r2SCAN+D3(BJ) predicts that monoclinic Hf₂VSnSe₈ [P2/m, no. 10] (remark: not the ground state) has a conventional cell volume of 291.8 Å³ and a number of atoms in the cell of 12.
GFN1-xTB (tight binding) predicts that rock-salt TiN [Fm-3m] has a volume of the conventional unit cell of 73.33 Å³, a number of formula units Z of 4 and a volume per atom of 9.167 Å³.
MACE-MPA-0 (machine-learned potential) gives trigonal In₃GaSb₂As₂ [P3m1, no. 156] a unit cell volume (8 atoms) of 252.3 Å³ and a volume per atom of 31.54 Å³.
r2SCAN meta-GGA predicts that Pt4Bi3Sb5 [R3] has a volume of the unit cell (hexagonal axes, Z = 3) of 864.2 Å³.
r2SCAN meta-GGA predicts that cubic Sr₄S₃ [I-43d, no. 220] has a unit-cell volume of 744.0 Å³, a number of atoms in the cell of 28 and a volume per atom of 26.57 Å³.
r2SCAN+U+rVV10 gives triclinic Ga₂TiO₄Se [P1, no. 1] a unit cell volume (64 atoms) of 874.2 Å³ and a volume per atom of 13.66 Å³.
rev-vdW-DF2 predicts that tetragonal SrPtN [P4/mmm, no. 123] has a conventional cell volume of 56.61 Å³, a number of atoms in the cell of 3 and a volume per atom of 18.87 Å³.
GGA-PBEsol gives Si4Ge3C [P-43m] a volume of the conventional unit cell of 144.7 Å³ and a number of formula units Z of 1.
HISS+SOC gives Cu2ZnCl4 [I-42m] a unit cell volume (Z = 2) of 318.9 Å³.
r2SCAN+SOC predicts that RuN2 [Pnnm] has a conventional cell volume of 53.88 Å³ and a number of atoms in the cell of 6.
MACE-MPA-0 (machine-learned potential) gives tetragonal BaLaCoRuO₆ [I-4, no. 82] a unit cell volume (Z = 2) of 262.0 Å³ and a volume per atom of 13.10 Å³.
GGA-PBE gives CsFeP [P4/nmm] a cell volume V (6 atoms) of 182.8 Å³ and a volume per atom of 30.47 Å³.